DFT results

We ran HSE06 on a (110)-oriented surface of ScAuAg [I4mm] (7.4 Å film) and found that its calculated band gap is 0.00 eV.
When CaNiAsN [P4/nmm] is calculated with HSE06, the calculated band gap is 0.00 eV.
When Na2Se·5H2O [Cmcm] is calculated with HSE06, the calculated band gap is 4.32 eV.
When CuRhSnS4 [Imma] is calculated with HSE06, the calculated band gap is 1.56 eV.